First-principles data

According to r2SCAN+rVV10, SnGeSe2 in Pmn21 (at 600 K) has a median free path (heat carriers) of 6.7 nm, a median speed (heat carriers) of 1.5 km/s and a median lifetime (heat carriers) of 4.2 ps.
According to r2SCAN, Sc2O2(SeO3) in P21/c (at 300 K) has a median free path (heat carriers) of 43 nm, a median speed (heat carriers) of 3.1 km/s and a median lifetime (heat carriers) of 12 ps.
At the r2SCAN level, La4Ti3O12 in R-3 (at 300 K) shows a median free path (heat carriers) of 24 nm, a median speed (heat carriers) of 3.0 km/s and a median lifetime (heat carriers) of 6.2 ps.
At the r2SCAN level, Sc2CrTeO8 in Cmmm, no. 65 (at 300 K) shows a median free path (heat carriers) of 51 nm, a median speed (heat carriers) of 4.1 km/s and a median lifetime (heat carriers) of 11 ps.
At the r2SCAN+U level, CsCr(CO3)2 in R-3, no. 148 (at 600 K) shows a median free path (heat carriers) of 5.3 nm, a median speed (heat carriers) of 2.8 km/s and a median lifetime (heat carriers) of 2.4 ps.
At the r2SCAN level, Ag2CdSiSe2S2 in Fmm2, no. 42 (at 300 K) shows a median free path (heat carriers) of 9.6 nm, a median speed (heat carriers) of 1.3 km/s and a median lifetime (heat carriers) of 6.0 ps.
According to r2SCAN, LaIn(AsO4)2 in I-4, no. 82 (at 300 K) has a median free path (heat carriers) of 5.3 nm, a median speed (heat carriers) of 2.4 km/s and a median lifetime (heat carriers) of 2.2 ps.
At the r2SCAN+U level, CaMo2O4 in Fd-3m, no. 227 (at 300 K) shows a median free path (heat carriers) of 60 nm, a median speed (heat carriers) of 2.9 km/s and a median lifetime (heat carriers) of 18 ps.
According to r2SCAN+rVV10, K2SiAs2 in Ibam (at 300 K) has a median free path (heat carriers) of 18 nm, a median speed (heat carriers) of 2.1 km/s and a median lifetime (heat carriers) of 6.8 ps.
At the r2SCAN+U level, Ba2CrTaO6 in Fm-3m, no. 225 (at 600 K) shows a median free path (heat carriers) of 25 nm, a median speed (heat carriers) of 3.0 km/s and a median lifetime (heat carriers) of 7.9 ps.
According to r2SCAN+rVV10, BaLa2S4 in I-42d (at 300 K) has a median free path (heat carriers) of 30 nm, a median speed (heat carriers) of 2.3 km/s and a median lifetime (heat carriers) of 11 ps.
At the r2SCAN level, Sr2Cu(HSeO3)2(SeO3)2 in P-1, no. 2 (at 300 K) shows a median free path (heat carriers) of 24 nm, a median speed (heat carriers) of 2.2 km/s and a median lifetime (heat carriers) of 9.1 ps.
At the r2SCAN level, Cu2InGaS4 in I-4 (at 300 K) shows a median free path (heat carriers) of 160 nm, a median speed (heat carriers) of 2.5 km/s and a median lifetime (heat carriers) of 63 ps.
At the r2SCAN level, Co3NiSi8 in Pm-3m, no. 221 (at 600 K) shows a median free path (heat carriers) of 14 nm, a median speed (heat carriers) of 4.0 km/s and a median lifetime (heat carriers) of 3.3 ps.
At the r2SCAN level, Sc2SiO5 in I41/amd, no. 141 (at 300 K) shows a median free path (heat carriers) of 18 nm, a median speed (heat carriers) of 4.5 km/s and a median lifetime (heat carriers) of 4.5 ps.
At the r2SCAN level, melilite-type Sr2ZnGe2O7 (at 300 K) shows a median free path (heat carriers) of 14 nm, a median speed (heat carriers) of 2.6 km/s and a median lifetime (heat carriers) of 3.5 ps.
According to r2SCAN, Cu2SiSe3 in Cmc21, no. 36 (at 300 K) has a median free path (heat carriers) of 170 nm, a median speed (heat carriers) of 2.2 km/s and a median lifetime (heat carriers) of 58 ps.
At the r2SCAN level, CsCl-type TiRu (at 300 K) shows a median free path (heat carriers) of 58 nm, a median speed (heat carriers) of 3.0 km/s and a median lifetime (heat carriers) of 19 ps.
At the r2SCAN level, Zr3O3N2 in Cmc21 (at 300 K) shows a median free path (heat carriers) of 62 nm, a median speed (heat carriers) of 3.5 km/s and a median lifetime (heat carriers) of 15 ps.
At the r2SCAN+rVV10 level, CrW3S8 in P-6m2, no. 187 (at 300 K) shows a median free path (heat carriers) of 350 nm, a median speed (heat carriers) of 3.1 km/s and a median lifetime (heat carriers) of 62 ps.
According to r2SCAN+U+rVV10, HfVBr6 in P-31m, no. 162 (at 600 K) has a median free path (heat carriers) of 13 nm, a median speed (heat carriers) of 2.5 km/s and a median lifetime (heat carriers) of 4.8 ps.
According to r2SCAN+rVV10, Cs2SiSe4 in C2/m, no. 12 (at 300 K) has a median free path (heat carriers) of 13 nm, a median speed (heat carriers) of 1.3 km/s and a median lifetime (heat carriers) of 7.4 ps.
According to r2SCAN, ReGaSi in P4/nmm (at 300 K) has a median free path (heat carriers) of 31 nm, a median speed (heat carriers) of 2.8 km/s and a median lifetime (heat carriers) of 11 ps.
At the r2SCAN+rVV10 level, Sr5As4 in Cmce, no. 64 (at 600 K) shows a median free path (heat carriers) of 9.8 nm, a median speed (heat carriers) of 2.1 km/s and a median lifetime (heat carriers) of 3.5 ps.
At the r2SCAN+rVV10 level, Ag2CdSnS4 in Pmn21 (at 300 K) shows a median free path (heat carriers) of 8.1 nm, a median speed (heat carriers) of 1.3 km/s and a median lifetime (heat carriers) of 5.8 ps.
At the r2SCAN level, cubic RuSe2 (at 600 K) shows a median free path (heat carriers) of 26 nm, a median speed (heat carriers) of 2.9 km/s and a median lifetime (heat carriers) of 9.5 ps.
At the r2SCAN+rVV10 level, Ba2AgP in R-3m, no. 166 (at 300 K) shows a median free path (heat carriers) of 6.3 nm, a median speed (heat carriers) of 1.4 km/s and a median lifetime (heat carriers) of 4.8 ps.
At the r2SCAN level, wurtz-stannite Li2CdSiS4 (at 300 K) shows a median free path (heat carriers) of 170 nm, a median speed (heat carriers) of 2.3 km/s and a median lifetime (heat carriers) of 48 ps.
According to r2SCAN, BaGdF5 in C2/c, no. 15 (at 300 K) has a median free path (heat carriers) of 10 nm, a median speed (heat carriers) of 2.2 km/s and a median lifetime (heat carriers) of 4.2 ps.
At the r2SCAN level, BaGeIrO6 in P312, no. 149 (at 300 K) shows a median free path (heat carriers) of 25 nm, a median speed (heat carriers) of 2.4 km/s and a median lifetime (heat carriers) of 11 ps.
According to r2SCAN+rVV10, SnTeSe in C2/m, no. 12 (at 300 K) has a median free path (heat carriers) of 20 nm, a median speed (heat carriers) of 1.9 km/s and a median lifetime (heat carriers) of 9.1 ps.
According to r2SCAN, Nb2Co2AlSb in I-42d, no. 122 (at 600 K) has a median free path (heat carriers) of 31 nm, a median speed (heat carriers) of 3.3 km/s and a median lifetime (heat carriers) of 8.1 ps.